DFT results

* monoclinic KGeH (space group P2_1/m), for T = 300 K: r²SCAN+rVV10 phononic part of the thermal conductivity 2.9 W/mK, κ_lat without phonon-isotope scattering 2.9 W/mK, lattice thermal conductivity of a polycrystal with 100 nm grains 2.1 W/mK, lattice component of thermal diffusivity 2.1 mm²/s, heat capacity at constant volume (C_v) 1.38 MJ/(m³ K), heat-capacity-weighted anharmonic linewidth-to-frequency ratio in percent 2.7
* monazite SmPO4, for T = 600 K: DFT (r2SCAN) lattice thermal conductivity along the a axis 2.3 W/mK, lattice thermal conductivity along the b axis 1.9 W/mK, c-axis phonon thermal conductivity k_ph 2.1 W/mK
* orthorhombic AuRhSnS3 (space group Cmcm), for T = 300 K: DFT (r2SCAN) (remark: metallic, and in good metals electrons carry most of the heat; the lattice part leaves out scattering by electrons, so may be too high) phononic part of the thermal conductivity 1.4 W/mK, κ_lat without phonon-isotope scattering 1.4 W/mK, lattice thermal conductivity of a polycrystal with 100 nm grains 1.1 W/mK, lattice component of thermal diffusivity 0.77 mm²/s, heat capacity at constant volume (C_v) 1.85 MJ/(m³ K), heat-capacity-weighted anharmonic linewidth-to-frequency ratio in percent 4.8
* tetragonal Cd2TeSe (space group P-4m2), for T = 300 K: r²SCAN+rVV10 phononic part of the thermal conductivity 3.6 W/mK, κ_lat without phonon-isotope scattering 3.6 W/mK, lattice thermal conductivity of a polycrystal with 100 nm grains 2.0 W/mK, lattice component of thermal diffusivity 2.8 mm²/s, heat capacity at constant volume (C_v) 1.28 MJ/(m³ K), heat-capacity-weighted anharmonic linewidth-to-frequency ratio in percent 3.1